WMnIr2 (space group P4/mmm); r2SCAN; states at the Fermi level per eV per atom of its element (W 5d): 0.51; states at the Fermi level per eV per atom of its element (Mn 3d): 0.61; states at the Fermi level per eV per atom of its element (Ir 5d): 0.49
glassy Al0.64B0.23Si0.13Ox; r2SCAN with HSE06's shift (remark: a learned potential made the glass); theoretical Tauc gap: 6.099 eV; refractive index at 633 nm: 1.612
SrCuScS3 (space group Cmcm); r2SCAN; bulk over shear modulus: 1.96; longitudinal sound speed: 5.28 km/s; transverse sound speed: 2.91 km/s; mean sound speed: 3.24 km/s; Debye temperature: 355 K; minimum lattice thermal conductivity: 0.84 W/(m K)
Cs3RbZn2Sn2 (space group Pm); r2SCAN+SOC; valence spin splitting: 0.00 meV; valence spin splitting coefficient α: 0.07 eV Å; conduction spin splitting: 6 meV; conduction spin splitting coefficient α: 0.12 eV Å
AgZn2AlO4 (space group I-42m); HSE06; theoretical band gap: 1.92 eV
MgB9N(0001)/MgF2(101) junction; r2SCAN+rVV10; work of separation: 0.857 J/m²; shortest distance across: 1.95 Å; interface dipole: -0.00682 eV
ordered Ga0.25Al0.75Sb (space group P-43m); r2SCAN and r2SCAN+rVV10 (remark: signs depend on the cell's orientation); electrons' part of the Pockels coefficient (r41): -3.42 pm/V
Sc2CoAgGa4 (space group Amm2); r2SCAN; electrons per atom (filled shells, Ga 4s): 1.1; band centre from the Fermi level (filled shells, Ga 4s): -6.81 eV; electrons per atom (filled shells, Ga 4p): 2.4; band centre from the Fermi level (filled shells, Ga 4p): -3.20 eV
LaInGe (space group C2/m); mBEEF; density of states within about 0.2 eV of the Fermi level: 0.460 states/eV per atom
CuScSb2S5 (space group Cmc21); r2SCAN+rVV10; electron mass (along a): 0.24 m_e; electron mass (along b): 0.41 m_e; electron mass (along c): 1.0 m_e
MgHfBi, (100) surface slab, film thickness ca. 11 Å, Miller indices {110} referred to the underlying tetragonal lattice; r2SCAN; work function: 3.98 eV
Ga7Se10 (space group R32), F at the Se position (FSe), Wyckoff position 9d at (0.59, 0, 0), chemical potential limit that minimizes the defect formation energy; r2SCAN+rVV10 with HSE06 band edges (remark: further charges may be stable); formation energy with Fermi level at valence band top (charge +1): 0.19 eV; formation energy with Fermi level at valence band top (charge 0): 1.60 eV; formation energy with Fermi level at valence band top (charge -1): 2.96 eV
CuCoTe4 (space group C2/m); r2SCAN; mean Bader basin volume (Cu): 14.2 Å³; mean Bader basin volume (Co): 12.3 Å³; mean Bader basin volume (Te): 28.8 Å³
ordered Mg0.5Cd0.5S (space group R3m); r2SCANh; formation energy: -1.25 eV per atom
ditantalum carbide (space group P-31m); r2SCAN; lowest optical phonon at the zone centre (negative if imaginary): 115.3 cm⁻¹
(100) ordered ZnSe0.5S0.5 surface (space group P-4m2), top layer ZnS, then ZnSe, from the bulk band edges; r2SCAN; surface ionization energy: 5.99 eV